First-principles data

With DFT (PBEsol), we obtain for Be5Ti (space group P6/mmm) a conventional cell volume of 55.58 Å³ and a number of atoms in the cell of 6.

With DFT (PBE), we obtain for MnFeNi2 (space group I-4m2) a unit cell volume (Z = 2) of 94.50 Å³.

Calculations on InScN2 (space group I-42d) with r2SCAN meta-GGA yield a cell volume V of 241.2 Å³ and a number of formula units Z of 4.

Calculations on SnSi3 (space group I-42d) with DFT (PBEsol) yield a volume of the conventional unit cell of 287.9 Å³ and a number of atoms in the cell of 16.